Calculated properties

r2SCAN+U gives LiAc2MoO6 (P21/c) a unit cell volume of 262.0 Å³ and a number of atoms in the cell of 20.
DFT (r2SCAN) predicts that Al3Fe6ZrHf2 (Immm, #71) (remark: doubtful: the cells may be in different spin or electronic states, so their differences needn't come from the stated change) has a unit cell volume of 352.3 Å³ and a number of atoms in the cell of 24.
DFT (LDA) predicts that La4N3 (I4/mmm) has a unit-cell volume of 278.9 Å³, a number of atoms in the cell of 14 and a volume per atom of 19.92 Å³.
hybrid DFT (HSE06) gives Nb3LaO6 (P63/mcm, #193) a unit cell volume (Z = 2) of 269.0 Å³.
SevenNet-l3i5+D3(BJ) (machine-learned potential) predicts that Cu2ScLaO4 (P-3m1, #164) has a unit cell volume (8 atoms) of 123.3 Å³.
DFT (r2SCAN) predicts that GaTh2 (I4/mcm, #140) has a volume of the unit cell of 332.6 Å³ and a number of formula units Z of 4.
r2SCAN+SOC gives La4NbAs2Te (P2/m) a cell volume (8 atoms) of 247.1 Å³.
DFT-PBEsol gives AlIn3P4 (Pm-3m) a cell volume (8 atoms) of 154.8 Å³ and a volume per atom of 19.35 Å³.
PET-OMAD-S (machine-learned potential) gives Hg4AuAg3Te4I4 (Pm, #6) a volume of the conventional unit cell of 531.9 Å³, a number of atoms in the cell of 16 and a volume per atom of 33.24 Å³.
DFT (r2SCAN) predicts that Sn3Ti5N (P63/mcm, #193) has a unit cell volume (18 atoms) of 301.1 Å³ and a volume per atom of 16.73 Å³.
hybrid DFT (HSE06) predicts that α-cristobalite silicon dioxide has a cell volume of 182.7 Å³, a number of atoms in the cell of 12 and a volume per atom of 15.22 Å³.
N12 predicts that tin(IV) selenide (P21, #4) has a unit cell volume (12 atoms) of 408.1 Å³ and a volume per atom of 34.01 Å³.
rev-vdW-DF2 gives wulfenite (lead(II) molybdate) a unit cell volume of 361.9 Å³, a number of atoms in the cell of 24 and a volume per atom of 15.08 Å³.
DFT-PBE predicts that CuCo2Zr6 (I4/mcm, #140) has a cell volume V (Z = 4) of 668.2 Å³.
DFT (r2SCAN) gives In3AlPAsSb2 (Cm, #8) a conventional cell volume (16 atoms) of 470.6 Å³.
DFT-PBEsol predicts that TaRu3B (Pm-3m) has a volume of the conventional unit cell of 65.27 Å³, a number of formula units Z of 1 and a volume per atom of 13.05 Å³.
r2SCAN+U gives TiFe3Bi3SrO12 (P1, #1) a volume of the unit cell of 248.8 Å³ and a number of atoms in the cell of 20.
DFT-PBEsol predicts that AlPS2Se2 (C2) has a cell volume V (Z = 2) of 285.4 Å³.
DFT (r2SCAN) gives Sc4Te7Se (Cm, #8) a volume of the conventional unit cell of 638.5 Å³, a number of atoms in the cell of 24 and a volume per atom of 26.60 Å³.
r2SCAN+U predicts that FeCu2AsO6 (P1, #1) has a volume of the conventional unit cell (Z = 1) of 98.40 Å³.
MACE-MPA-0+D3(BJ) (machine-learned potential) predicts that Al6Sb5P (Cm, #8) has a unit cell volume of 650.9 Å³ and a number of atoms in the cell of 24.
DFT-PBEsol gives B11 AgZr a volume of the conventional unit cell of 77.50 Å³ and a number of atoms in the cell of 4.
DFT-PBEsol predicts that Mg4GeSnO8 (P2/m, #10) has a unit cell volume (14 atoms) of 146.3 Å³.
r2SCAN-L predicts that Sc2SeS (P63/mmc, #194) has a unit-cell volume (8 atoms) of 151.0 Å³.